{"compound": "YPSe₂S₂", "space_group": "P-1", "method": "r²SCAN+rVV10", "remark": "without LO-TO splitting", "top zone-centre optical mode [cm^-1]": 589}
{"compound": "Ti₃Nb₂C₄", "space_group": "C2/m", "method": "r2SCAN meta-GGA", "remark": "without LO-TO splitting", "top zone-centre optical mode [cm^-1]": 705}
{"compound": "Sr₂CuCrO₃S", "space_group": "P4/nmm", "method": "r2SCAN meta-GGA", "remark": "without LO-TO splitting", "top zone-centre optical mode [cm^-1]": 661}
{"compound": "Nb₂CuCS₂", "space_group": "P3m1", "system": "at 5 GPa", "method": "SevenNet-0 (machine-learned potential)", "remark": "without LO-TO splitting", "top zone-centre optical mode [cm^-1]": 449}
{"compound": "AgCd₂AlTe₄", "space_group": "I-42m", "system": "at 1.5 GPa", "method": "r2SCAN meta-GGA", "remark": "without LO-TO splitting", "top zone-centre optical mode [cm^-1]": 311}